Calculations on a C interstitial in cubic Sc₂O₃ with r2SCAN with HSE06 band edges (remark: further charges may be stable) yield a transition level ε(+1/0) measured from the VBM of 3.65 eV and a transition level ε(+1/0) measured down from the CBM of 2.05 eV. With r2SCAN+U+rVV10, we obtain for CsMnInI₄ (P2₁/m) an energy above the convex hull of 50 meV atom⁻¹, a crystal density of 4.47 g/cm3 and a heat of formation with spin-orbit effects included of -0.981 eV atom⁻¹.